Computed values

With DFT (r2SCAN), we obtain for Cr4OS5 in C2 a cell volume (Z = 2) of 310.8 Å³.